Simulation summary

r2SCAN run on BaY2TiO6 in Pnma, no. 62 finished: magnetic moment per formula unit = 0.00 μB
r2SCAN+rVV10 run on NbO(PO4) in P4/n finished: magnetic moment per formula unit = 0.00 μB